First-principles data

Compound, Symmetry, Functional, Result
Be2(BO3)I, R-3c, r2SCAN, electric field gradient (EFG) Vzz at beryllium nuclei 0.51 ×10²¹ V/m²; asymmetry parameter η of the Be EFG tensor 0.00; abs(CQ) for Be 0.649 MHz; highest pure quadrupole resonance frequency of beryllium 0.324 MHz; electric field gradient (EFG) Vzz at boron nuclei 2.58 ×10²¹ V/m²; asymmetry parameter η of the B EFG tensor 0.00
KLiZnCl4, P21/m, r2SCAN+rVV10, electric field gradient (EFG) Vzz at potassium nuclei -0.95 ×10²¹ V/m²; asymmetry parameter η of the K EFG tensor 0.34; abs(CQ) for K 1.39 MHz; highest pure quadrupole resonance frequency of potassium 0.706 MHz; electric field gradient (EFG) Vzz at lithium nuclei 0.033 ×10²¹ V/m²; asymmetry parameter η of the Li EFG tensor 0.14
KCeP4O12, P21/c, r2SCAN+U, electric field gradient (EFG) Vzz at potassium nuclei 1.88 ×10²¹ V/m²; asymmetry parameter η of the K EFG tensor 0.83; abs(CQ) for K 2.75 MHz; highest pure quadrupole resonance frequency of potassium 1.52 MHz
Nb2NiGa3, P63/mmc, r2SCAN, electric field gradient (EFG) Vzz at niobium nuclei -2.43 ×10²¹ V/m²; asymmetry parameter η of the Nb EFG tensor 0.00; abs(CQ) for Nb 18.8 MHz; highest pure quadrupole resonance frequency of niobium 3.14 MHz; electric field gradient (EFG) Vzz at nickel nuclei 1.32 ×10²¹ V/m²; asymmetry parameter η of the Ni EFG tensor 0.00
CaCu6Ga6, Immm, r2SCAN, electric field gradient (EFG) Vzz at calcium nuclei -0.79 ×10²¹ V/m²; asymmetry parameter η of the Ca EFG tensor 0.02; abs(CQ) for Ca 0.776 MHz; highest pure quadrupole resonance frequency of calcium 0.166 MHz
Rb3Li2AuF9, P-3m1, r2SCAN, electric field gradient (EFG) Vzz at lithium nuclei 0.21 ×10²¹ V/m²; asymmetry parameter η of the Li EFG tensor 0.04; abs(CQ) for Li 0.208 MHz; highest pure quadrupole resonance frequency of lithium 0.104 MHz
Mn3FeN, Cmmm, r2SCAN, electric field gradient (EFG) Vzz at iron nuclei -3.00 ×10²¹ V/m²; asymmetry parameter η of the Fe EFG tensor 0.36; electric field gradient (EFG) Vzz at nitrogen nuclei -0.55 ×10²¹ V/m²; asymmetry parameter η of the N EFG tensor 0.05; abs(CQ) for N 0.270 MHz; highest pure quadrupole resonance frequency of nitrogen 0.206 MHz
Y2Cu3InGa4, P-4m2, r2SCAN, electric field gradient (EFG) Vzz at yttrium nuclei 4.85 ×10²¹ V/m²; asymmetry parameter η of the Y EFG tensor 0.24; electric field gradient (EFG) Vzz at indium nuclei -3.87 ×10²¹ V/m²; asymmetry parameter η of the In EFG tensor 0.00; abs(CQ) for In 72.2 MHz; highest pure quadrupole resonance frequency of indium 12.0 MHz
ordered Rb2AuAs0.5P0.5, Amm2, r2SCAN+rVV10, electric field gradient (EFG) Vzz at arsenic nuclei -9.83 ×10²¹ V/m²; asymmetry parameter η of the As EFG tensor 0.00; abs(CQ) for As 73.9 MHz; highest pure quadrupole resonance frequency of arsenic 37.0 MHz; electric field gradient (EFG) Vzz at phosphorus nuclei -3.87 ×10²¹ V/m²; asymmetry parameter η of the P EFG tensor 0.27
Sr2ZnO2IBr, I4mm, r2SCAN+rVV10, electric field gradient (EFG) Vzz at zinc nuclei 14.1 ×10²¹ V/m²; asymmetry parameter η of the Zn EFG tensor 0.00; abs(CQ) for Zn 41.7 MHz; highest pure quadrupole resonance frequency of zinc 12.5 MHz; electric field gradient (EFG) Vzz at oxygen nuclei 6.14 ×10²¹ V/m²; asymmetry parameter η of the O EFG tensor 0.46
MnNi14Sb, P4/mmm, r2SCAN, electric field gradient (EFG) Vzz at manganese nuclei -1.46 ×10²¹ V/m²; asymmetry parameter η of the Mn EFG tensor 0.00; abs(CQ) for Mn 11.7 MHz; highest pure quadrupole resonance frequency of manganese 3.50 MHz; electric field gradient (EFG) Vzz at antimony nuclei 2.28 ×10²¹ V/m²; asymmetry parameter η of the Sb EFG tensor 0.00
C15H13ClN4O, P-1, r2SCAN+rVV10, electric field gradient (EFG) Vzz at oxygen nuclei 12.3 ×10²¹ V/m²; asymmetry parameter η of the O EFG tensor 0.72; abs(CQ) for O 7.60 MHz; highest pure quadrupole resonance frequency of oxygen 2.11 MHz; electric field gradient (EFG) Vzz at chlorine nuclei 34.5 ×10²¹ V/m²; asymmetry parameter η of the Cl EFG tensor 0.09